With r2SCAN, we obtain for tetragonal chromium monosilicide (space group #129) an electrons per atom (filled shells, Cr 3d) of 5.4, a band centre from the Fermi level (filled shells, Cr 3d) of -2.28 eV, an electrons per atom (filled shells, Si 3p) of 2.7 and a band centre from the Fermi level (filled shells, Si 3p) of -4.90 eV.
With r2SCAN, we obtain for Ti5CoSb2 (space group I4/mcm) an electrons per atom (filled shells, Sb 5p) of 3.8 and a band centre from the Fermi level (filled shells, Sb 5p) of -3.83 eV.
Calculations on orthorhombic DyAsSe (space group #62) with r2SCAN yield an electrons per atom (filled shells, Dy 5d) of 2.0, an electrons per atom (filled shells, As 4s) of 1.7, a band centre from the Fermi level (filled shells, As 4s) of -10.83 eV, an electrons per atom (filled shells, As 4p) of 3.4, an electrons per atom (filled shells, Se 4p) of 4.6 and a band centre from the Fermi level (filled shells, Se 4p) of -2.76 eV.
Calculations on orthorhombic Y3MnS6 (yttrium manganese sulfide) (space group #36) with r2SCAN yield an electrons per atom (filled shells, Y 4d) of 1.7, an electrons per atom (filled shells, Mn 3d) of 5.3, a band centre from the valence band top (filled shells, Mn 3d) of -2.84 eV, an electrons per atom (filled shells, S 3p) of 4.8 and a band centre from the valence band top (filled shells, S 3p) of -2.30 eV.
Calculations on cubic Fe-Ni-Rh-Ga compound FeNiRhGa (space group #216) with r2SCAN yield an electrons per atom (filled shells, Ga 4s) of 1.2, a band centre from the Fermi level (filled shells, Ga 4s) of -7.90 eV, an electrons per atom (filled shells, Ga 4p) of 2.6 and a band centre from the Fermi level (filled shells, Ga 4p) of -4.29 eV.
Calculations on Ca2ZrTaN4 (space group P2/m) with r2SCAN yield an electrons per atom (filled shells, Zr 4d) of 2.2, a band centre from the Fermi level (filled shells, Zr 4d) of -4.62 eV, an electrons per atom (filled shells, Ta 5d) of 2.9, a band centre from the Fermi level (filled shells, Ta 5d) of -4.88 eV, an electrons per atom (filled shells, N 2p) of 4.4 and a band centre from the Fermi level (filled shells, N 2p) of -4.31 eV.
Calculations on triclinic C17H11NO (space group #2) with r2SCAN+rVV10 yield an electrons per atom (filled shells, N 2p) of 3.5 and a band centre from the valence band top (filled shells, N 2p) of -3.96 eV.
Calculations on monoclinic C12H9FN2O (space group #9) with r2SCAN+rVV10 yield an electrons per atom (filled shells, C 2p) of 2.7, a band centre from the valence band top (filled shells, C 2p) of -4.90 eV, an electrons per atom (filled shells, H 1s) of 0.7, a band centre from the valence band top (filled shells, H 1s) of -5.93 eV, an electrons per atom (filled shells, O 2p) of 4.6 and a band centre from the valence band top (filled shells, O 2p) of -2.83 eV.
With r2SCAN, we obtain for ScPd8Sb2 (space group Immm) an electrons per atom (filled shells, Sb 5p) of 3.3 and a band centre from the Fermi level (filled shells, Sb 5p) of -4.53 eV.
Calculations on cubic Zr6In2N (zirconium indium nitride) (space group #225) with r2SCAN yield an electrons per atom (filled shells, N 2p) of 4.1 and a band centre from the Fermi level (filled shells, N 2p) of -4.88 eV.
With r2SCAN, we obtain for La4Sn2Si (space group C2/m) an electrons per atom (filled shells, La 5d) of 2.1, a band centre from the Fermi level (filled shells, La 5d) of -1.64 eV, an electrons per atom (filled shells, La 4f) of 0.1, a band centre from the Fermi level (filled shells, La 4f) of -1.18 eV, an electrons per atom (filled shells, Sn 5s) of 1.4 and a band centre from the Fermi level (filled shells, Sn 5s) of -7.01 eV.
Calculations on tetragonal ScRh2Sb (scandium rhodium antimonide) (space group #123) with r2SCAN yield an electrons per atom (filled shells, Sc 3d) of 1.8, a band centre from the Fermi level (filled shells, Sc 3d) of -3.16 eV, an electrons per atom (filled shells, Rh 4d) of 8.4, a band centre from the Fermi level (filled shells, Rh 4d) of -2.93 eV, an electrons per atom (filled shells, Sb 5s) of 1.5 and a band centre from the Fermi level (filled shells, Sb 5s) of -10.74 eV.
Calculations on BiCdNpO6 (space group P-31c) with r2SCAN yield an electrons per atom (filled shells, Bi 6s) of 1.8, a band centre from the valence band top (filled shells, Bi 6s) of -8.29 eV, an electrons per atom (filled shells, Bi 6p) of 1.1, a band centre from the valence band top (filled shells, Bi 6p) of -4.09 eV, an electrons per atom (filled shells, Cd 4d) of 9.9 and a band centre from the valence band top (filled shells, Cd 4d) of -7.07 eV.
Calculations on TlCaFeCl5 (space group C2/c) with r2SCAN+U+rVV10 yield an electrons per atom (filled shells, Tl 6s) of 2.0, a band centre from the valence band top (filled shells, Tl 6s) of -3.36 eV, an electrons per atom (filled shells, Tl 6p) of 0.7, an electrons per atom (filled shells, Fe 3d) of 6.2, a band centre from the valence band top (filled shells, Fe 3d) of -3.61 eV and an electrons per atom (filled shells, Cl 3p) of 5.6.
Calculations on Cu4Au3Ga (space group Immm) with r2SCAN yield an electrons per atom (filled shells, Cu 3d) of 9.8, a band centre from the Fermi level (filled shells, Cu 3d) of -2.70 eV, an electrons per atom (filled shells, Au 5d) of 9.7, a band centre from the Fermi level (filled shells, Au 5d) of -5.22 eV, an electrons per atom (filled shells, Ga 4s) of 1.4 and a band centre from the Fermi level (filled shells, Ga 4s) of -6.77 eV.
With r2SCAN+rVV10, we obtain for C11H14O2S (space group P21) an electrons per atom (filled shells, S 3p) of 2.8 and a band centre from the valence band top (filled shells, S 3p) of -4.38 eV.